Simulation summary

Calculations on monoclinic Ba3Sr2PbO6 in C2, #5 with MACE-MPA-0+D3(BJ) (machine-learned potential) yield a unit cell volume (Z = 2) of 467.8 Å³.
Calculations on trigonal SrLa3Pd8 in P3m1, #156 with DFT (r2SCAN) yield a unit cell volume (Z = 1) of 241.7 Å³.
Calculations on hcp nickel with vdW-DF-C09 yield a unit cell volume (2 atoms) of 21.06 Å³ and a volume per atom of 10.53 Å³.
With r2SCAN+D3(BJ), we obtain for monoclinic HfPt2S2Se4 in Cm, #8 a unit cell volume (18 atoms) of 393.9 Å³ and a volume per atom of 21.88 Å³.
With r2SCAN+U, we obtain for rhombohedral BiNi2InO6 in R3, #146 a unit cell volume (hexagonal axes) of 347.4 Å³, a number of atoms in the cell of 30 and a volume per atom of 11.58 Å³.
With PBE+D3, we obtain for rhombohedral PbSnAs2 in R3m, #160 a unit cell volume (hexagonal axes, 12 atoms) of 419.4 Å³.
With MACE-MPA-0 (machine-learned potential), we obtain for tetragonal MoCo3Al2 in P4/mmm, #123 a unit cell volume of 72.34 Å³, a number of atoms in the cell of 6 and a volume per atom of 12.06 Å³.
With DFT-PBEsol, we obtain for FeO in Fm-3m a unit cell volume (Z = 4) of 77.37 Å³.
Calculations on tetragonal Tl2MgSiTe4 in I-42m, #121 with DFT (r2SCAN) yield a unit cell volume of 518.9 Å³, a number of atoms in the cell of 16 and a volume per atom of 32.43 Å³.
With PET-OMat-S (machine-learned potential), we obtain for GdB2 in P6/mmm a unit cell volume (3 atoms) of 37.29 Å³.
With DFT (r2SCAN), we obtain for monoclinic Ba3Ge4P6 in P2_1/m, #11 a unit cell volume of 665.6 Å³ and a number of atoms in the cell of 26.
Calculations on orthorhombic Fe2Ga2Ge3 in Pnma, #62 with DFT (r2SCAN) yield a unit cell volume of 436.2 Å³ and a number of atoms in the cell of 28.
With hybrid DFT (HSE06), we obtain for orthorhombic Ta5Cu in Cmmm, #65 a unit cell volume of 205.6 Å³ and a number of atoms in the cell of 12.
With DFT (r2SCAN), we obtain for WVPd4 in P4/mmm a unit cell volume (Z = 1) of 88.17 Å³.
With r2SCAN+rVV10, we obtain for TiCuBe2 in Fm-3m a unit cell volume of 172.5 Å³ and a number of formula units Z of 4.
Calculations on rhombohedral V4Ru5Zn in R-3m, #166 with DFT (r2SCAN) yield a unit cell volume (hexagonal axes, 30 atoms) of 398.7 Å³.
Calculations on cubic Ba3MgO4 in Pm-3m, #221 with MACE-MPA-0 (machine-learned potential) yield a unit cell volume (8 atoms) of 157.8 Å³.
With PBE0, we obtain for L12 scandium trialuminide a unit cell volume (4 atoms) of 68.20 Å³.
With DFT (r2SCAN), we obtain for monoclinic AgCu2In in Pm, #6 a unit cell volume of 123.8 Å³ and a number of formula units Z of 2.
With DFT-PBEsol, we obtain for PtAg in P4/mmm a unit cell volume (Z = 1) of 31.43 Å³.
With hybrid DFT (HSE06), we obtain for rhombohedral La2MgNiO6 in R-3, #148 a unit cell volume (hexagonal axes) of 339.0 Å³ and a number of formula units Z of 3.
With DFT (r2SCAN), we obtain for tetragonal SrThNb2O8 in I-4, #82 a unit cell volume of 332.4 Å³ and a number of formula units Z of 2.
Calculations on orthorhombic Li2CrSiO5 in Pmn2_1, #31 with PBE+U yield a unit cell volume of 183.6 Å³, a number of formula units Z of 2 and a volume per atom of 10.20 Å³.
Calculations on tetragonal Pd8P in I4/mmm, #139 with DFT (r2SCAN) yield a unit cell volume (18 atoms) of 263.3 Å³.
With hybrid DFT (HSE06), we obtain for Ti2MoCo6Ni3 in R3m a unit cell volume (hexagonal axes, Z = 3) of 399.1 Å³.
Calculations on hexagonal Hf4C2AsSe in P-6m2, #187 with DFT (r2SCAN) yield a unit cell volume of 126.6 Å³, a number of formula units Z of 1 and a volume per atom of 15.83 Å³.
Calculations on tetragonal ThCoSiC in P4/nmm, #129 with DFT (r2SCAN) yield a unit cell volume (Z = 2) of 121.6 Å³.
Calculations on orthorhombic Ga3AlP2As2 in Pmm2, #25 with DFT-PBE yield a unit cell volume of 177.7 Å³ and a number of atoms in the cell of 8.
Calculations on K2HF in R-3m with r2SCAN+D4 yield a unit cell volume (hexagonal axes) of 242.2 Å³ and a number of atoms in the cell of 12.
With optB86b-vdW, we obtain for inverse spinel magnesium ferrite in Imma, #74 a unit cell volume (28 atoms) of 289.8 Å³.
Calculations on trigonal VW3Se5Te3 in P3m1, #156 with DFT (LDA) (remark: doubtful) yield a unit cell volume (12 atoms) of 253.4 Å³.
Calculations on orthorhombic Ti5Re3 in Pmm2, #25 with DFT-PBEsol yield a unit cell volume of 122.5 Å³, a number of formula units Z of 1 and a volume per atom of 15.31 Å³.